Within SevenNet-l3i5 (machine-learned potential), Os2BC in P-6m2 is found to have a cell volume V (Z = 4) of 166.4 Å³ and a volume per atom of 10.40 Å³.
TbCrSi in P4/nmm was studied in r²SCAN, where its unit cell volume equals 119.0 Å³ and its number of formula units Z equals 2.
BaSr2Ca3 in P4/mmm was studied in HSE, where its volume of the conventional unit cell (Z = 1) equals 313.6 Å³.
Within r²SCAN, ZrAu5Ag2 in I4/mmm is found to have a volume of the unit cell (16 atoms) of 287.6 Å³.
Mn2Ru5RhGa4 in Cm was studied in SevenNet-l3i5 (machine-learned potential) (remark: not the ground state), where its volume of the unit cell (Z = 2) equals 329.8 Å³.
Within SCAN, GaYN2 in P3m1 is found to have a conventional cell volume (8 atoms) of 117.7 Å³ and a volume per atom of 14.71 Å³.
CsRbMgI4 in I4mm was studied in r²SCAN+rVV10, where its unit cell volume (Z = 2) equals 615.3 Å³.
Within r²SCAN, γ-trititanium pentoxide is found to have a volume of the conventional unit cell (32 atoms) of 341.8 Å³.
Within PET-OMAD-S (machine-learned potential), Al2Ga2N3P in Pmm2 is found to have a unit cell volume (8 atoms) of 102.6 Å³.
Sn2Ir in Fm-3m was studied in optB88-vdW, where its volume of the unit cell (Z = 4) equals 267.4 Å³ and its volume per atom equals 22.28 Å³.
Within r²SCAN+SOC, La2Ge2S in R-3m is found to have a unit-cell volume (hexagonal axes, Z = 3) of 372.5 Å³ and a volume per atom of 24.83 Å³.
Within SevenNet-0 (machine-learned potential), TiNaO2 in R3m is found to have a volume of the unit cell (hexagonal axes) of 131.6 Å³ and a number of formula units Z of 3.
Within r²SCAN, SrMgFe2 in I4/mmm is found to have a cell volume (160 atoms) of 3864 Å³ and a volume per atom of 24.15 Å³.
ZrHf2Se3Te3 in Cm was studied in r²SCAN+rVV10, where its volume of the unit cell (18 atoms) equals 509.1 Å³ and its volume per atom equals 28.28 Å³.
Within GGA-PBEsol, LaGeAlTiO6 in F-43m is found to have a volume of the conventional unit cell (Z = 4) of 438.5 Å³.
La4C2N5 in C2/m was studied in PET-OMat-S (machine-learned potential), where its unit cell volume equals 320.4 Å³ and its number of atoms in the cell equals 22.
Ba2Pt3HgSn4 in P-4m2 was studied in MS-PBEl, where its cell volume (Z = 1) equals 249.3 Å³ and its volume per atom equals 24.93 Å³.
Sr4As2O in I4/mmm was studied in GGA-PBEsol, where its volume of the conventional unit cell equals 376.0 Å³ and its number of formula units Z equals 2.
rock-salt lead(II) telluride in Fm-3m was studied in DFT-LDA, where its unit cell volume equals 258.7 Å³ and its number of atoms in the cell equals 8.
Within GGA-PBEsol, Al3Ga2InN6 in Amm2 is found to have a cell volume of 267.6 Å³, a number of atoms in the cell of 24 and a volume per atom of 11.15 Å³.
Within PET-MAD-S 1.6 (machine-learned potential), InPt5Si in P4/mmm is found to have a cell volume (Z = 1) of 111.3 Å³.
KLiCu2Se2 in C2/m was studied in HSE, where its unit cell volume equals 238.8 Å³, its number of formula units Z equals 2 and its volume per atom equals 19.90 Å³.
Within r²SCAN, Be2LaH7 in P21 is found to have a cell volume V (20 atoms) of 203.4 Å³.
Within MACE-MPA-0 (machine-learned potential), Cd3Se4 in C2/m is found to have a volume of the conventional unit cell (14 atoms) of 375.4 Å³.
W3MoSTe7 in Pm was studied in PBE+D3(BJ), where its unit cell volume equals 282.9 Å³ and its number of atoms in the cell equals 12.
VNbO5 in P21/m was studied in r²SCAN+D3(BJ), where its unit-cell volume equals 181.9 Å³ and its number of atoms in the cell equals 14.
Within r²SCAN+rVV10, Cu8Na3Se8 in P4/mmm is found to have a conventional cell volume of 381.1 Å³ and a number of formula units Z of 1.
Ba2Ir3Pt in R-3m was studied in r²SCAN, where its conventional cell volume (hexagonal axes) equals 369.8 Å³ and its number of atoms in the cell equals 18.
silicon carbide in Pbca was studied in r²SCAN, where its unit-cell volume equals 172.2 Å³ and its number of formula units Z equals 8.
Within r²SCAN, SrBaSeSO8 in P3m1 is found to have a unit cell volume of 213.8 Å³, a number of atoms in the cell of 12 and a volume per atom of 17.81 Å³.
RuVAs in F-43m was studied in GGA-PBEsol, where its cell volume (Z = 4) equals 187.1 Å³.
Within PET-OMat-S (machine-learned potential), Ga2Ti3 in C2/m is found to have a volume of the conventional unit cell (Z = 2) of 162.6 Å³ and a volume per atom of 16.26 Å³.